Simulation summary

Formula & Symmetry & Theory & Result \\
\hline
rocksalt hafnium monocarbide & - & PET-MAD-S 1.6 (machine-learned potential) & unit-cell volume 100.0 Å³; number of formula units Z 4; volume per atom 12.50 Å³ \\
NbNiP & Pnma & DFT-PBE & unit-cell volume (Z = 4) 157.3 Å³; volume per atom 13.11 Å³ \\